DFT results

Ag₂TiO₃ in P1̄ (temperature: 300) was studied in r2SCAN+U, where its lattice thermal conductivity in its best direction at 300 K by the Boltzmann equation in r2SCAN+U equals 1.06 W/(m K), its mean lattice thermal conductivity with one isotope of each element at 300 K by the Boltzmann equation in r2SCAN+U equals 0.85 W/(m K), its share of the heat-carrying phonons' scattering that is by four-phonon collisions at 300 K by the Boltzmann equation in r2SCAN+U equals 19.3 %, its free path beyond which half of the heat is carried at 300 K by the Boltzmann equation in r2SCAN+U equals 0.8 nm, its lattice thermal conductivity along a at 300 K by the Boltzmann equation in r2SCAN+U equals 0.83 W/(m K) and its lattice thermal conductivity along b at 300 K by the Boltzmann equation in r2SCAN+U equals 0.62 W/(m K).
Within r²SCAN, CaCuAl2 in Cmcm is found to have a mean interband ε2 from 800 to 2500 nm of 27.
VW₃ in P4/mmm was studied in HSE12, where its volume equals 15.1 Å³ per atom.
Ce₆Pa₄O₁₉ in Cm was studied in r²SCAN, where its volume equals 14.4 Å³ per atom.
Within GGA-PBEsol, CaIn4Bi2 in C2/m is found to have a density of states within about 0.4 eV of the Fermi level of 0.483 states/eV per atom.
Within r2SCAN+rVV10, At₄Cl in P1 is found to have a volume of 49.0 Å³ per atom.
Within r²SCAN, Zr₂Au₃Ga in Pmm2 is found to have a shear modulus of 52.1 GPa, a Young's modulus of 139 GPa, a Poisson ratio of 0.34, a density of 12.7 g/cm³, a hydrostatic bulk modulus of 139 GPa and a universal anisotropy index of 0.48.
Co on Zr's site in wurtsalt ZnZrN2 in P3m1 (in equilibrium with the phases into which the crystal would decompose) was studied in r2SCAN with HSE06 band edges, where its formation energy with Fermi level at valence band top (charge -3) equals 8.92 eV.
Within DFT-LDA, ZrTiTe₄ in P2/m (strained +5.4% in shear between [010] and [100]) is found to have a lowest optical phonon at the zone centre (negative if imaginary) of 81.57 cm⁻¹.
Within r2SCAN + spin-orbit coupling, NbHS₂ in R3m is found to have a valence spin splitting of 1 meV and a conduction spin splitting of 42 meV.
Within MACE-MPA-0 (machine-learned potential), LuCuO₃ in Pbcm (remark: without LO-TO splitting) is found to have a top optical phonon of 652 cm⁻¹.
AuTi₂S₄ in Fd3̄m was studied in r²SCAN, where its field gradient Vzz (Au) equals 0.00 ×10²¹ V/m², its field gradient Vzz (Ti) equals 0.72 ×10²¹ V/m², its field gradient's asymmetry (Ti) equals 0.00, its quadrupole coupling size (Ti) equals 4.31 MHz, its highest NQR line (Ti) equals 0.925 MHz and its field gradient Vzz (S) equals 4.44 ×10²¹ V/m².
Within r2SCAN+U, BaMnCr₂O₈ in P3̄m1 is found to have a gap slope with pressure of -65.8 meV/GPa, a calculated gap slope with log volume of 4.01 eV, a calculated least direct gap slope with log volume of 4.05 eV, a log moment slope with log volume of -0.10 and a hydrostatic bulk modulus of 60.9 GPa.
VS2 in R3m was studied in r2SCAN + spin-orbit coupling, where its orbital moments (spins along c, V) equals -0.008 μB and its orbital moments (spins along a, V) equals -0.004 μB.
Within r²SCAN, Zr₅Si₃ in I4/mcm is found to have an elastic constant (C11) of 260 GPa, an elastic constant (C12) of 97.8 GPa, an elastic constant (C13) of 69.4 GPa, an elastic constant (C33) of 211 GPa, an elastic constant (C44) of 34.6 GPa and an elastic constant (C66) of 102 GPa.
CaLa₂NbO₆ in R3̄ was studied in r²SCAN, where its electrons per atom (filled shells, O 2p) equals 4.9 and its band centre from the valence band top (filled shells, O 2p) equals -5.17 eV.
Within r²SCAN, Sc3RuIr2Ge3 in Amm2 is found to have a volume of 16.3 Å³ per atom.
Within r2SCAN+rVV10, Rb₃AcNp₂Te₆ in C2/m is found to have a site moments (Np) of 3.87 μB.
Within r²SCAN, Ce4Co2Sn5 in C2/m is found to have a sizes of spin moments (with spin-orbit coupling, Ce) of 0.98 μB and a sizes of spin moments (with spin-orbit coupling, Co) of 1.43 μB.
Within SevenNet-0 (machine-learned potential), CoRh₂Se₂S₂ in Imma is found to have an elastic Debye temperature of 235.3 K.
Within r²SCAN, YPdGe₂ in Cmcm is found to have a permittivity at 633 nm (ε1) of 1.9 and a permittivity at 633 nm (ε2) of 15.
Within r2SCAN+U, Sr₃Ca₅Mn₈O₂₃ in Pm is found to have a nearest neighbours (Mn–O) of 1.85 Å, a nearest neighbours (Ca–O) of 2.37 Å and a nearest neighbours (Sr–O) of 2.46 Å.
Within r2SCAN+rVV10, Fm-3m Al(100) on F-43m TaRuSb(110), fit 2 (remark: this method failed a lab check: work of separation) is found to have a work of separation of 2.69 J/m².
Within r2SCAN+rVV10, cubic PtP₂(100) covered by cubic TaIr₃(100) (remark: this method failed a lab check: work of separation) is found to have a work of separation of 4.53 J/m².